{"compound": "baghdadite (Ca3ZrSi2O9)", "system": "point defect Ho_Ca, site multiplicity 4, Wyckoff letter e, coordinates 0.12 0.17 0.09", "method": "r²SCAN with HSE06 band edges", "remark": "further charges may be stable; 4f levels left out", "ε(+/0) − Ev [eV]": 4.90, "Ec − ε(+/0) [eV]": 1.43}
{"compound": "KInBr3", "space_group": "P-3", "system": "interstitial H", "method": "DD-RSH-CAM", "remark": "further charges may be stable", "ε(+/-) − Ev [eV]": 3.15, "Ec − ε(+/-) [eV]": 1.52}
{"compound": "Li2Pt(IO3)6", "space_group": "P3", "system": "point defect Pt_Li, 1b site (1/3, 2/3, 0.45)", "method": "HSE06", "remark": "further charges may be stable", "ε(3+/2+) − Ev [eV]": 1.29, "Ec − ε(3+/2+) [eV]": 2.25, "ε(2+/+) − Ev [eV]": 1.48, "Ec − ε(2+/+) [eV]": 2.05}
{"compound": "chalcopyrite beryllium silicon nitride", "space_group": "I-42d", "system": "point defect N_i", "method": "HSE06", "ε(2+/+) − Ev [eV]": 0.74, "Ec − ε(2+/+) [eV]": 4.13, "ε(+/0) − Ev [eV]": 2.37, "Ec − ε(+/0) [eV]": 2.50, "ε(0/-) − Ev [eV]": 3.67, "Ec − ε(0/-) [eV]": 1.20}
{"compound": "Bi2Se2S", "space_group": "Pnma", "system": "point defect N_Se, 4c lattice site at (0.22, 0.25, 0.3) in reduced coordinates", "method": "HSE06", "ε(+/-) − Ev [eV]": 0.35, "Ec − ε(+/-) [eV]": 1.18}
{"compound": "Al2MoO6", "space_group": "P4_2/mnm", "system": "point defect Vac_Mo", "method": "HSE06", "ε(2-/3-) − Ev [eV]": 2.16, "Ec − ε(2-/3-) [eV]": 0.05}
{"compound": "Hf2N2S", "space_group": "P-3m1", "system": "point defect N_i", "method": "HSE06", "ε(+/0) − Ev [eV]": 0.27, "Ec − ε(+/0) [eV]": 1.49, "ε(0/-) − Ev [eV]": 0.35, "Ec − ε(0/-) [eV]": 1.41, "ε(-/3-) − Ev [eV]": 1.75, "Ec − ε(-/3-) [eV]": 0.01}
{"compound": "Cd2Sn2SbP3", "space_group": "C2", "system": "point defect Vac_Cd", "method": "HSE06", "remark": "further charges may be stable", "ε(0/2-) − Ev [eV]": 0.58, "Ec − ε(0/2-) [eV]": 0.22}